Crystal & Symmetry & Functional & Thermal-conductivity-weighted median phonon mean free path Λ50 at 600 K (Boltzmann transport, r2SCAN with Hubbard U) [nm] & Relative weight of four-phonon processes in the scattering of heat-conducting phonons at 600 K (r2SCAN+U Boltzmann transport) [%] \\
\hline
CrTi2O5 & P-1 & r2SCAN+U & 22.4 & 6.5 \\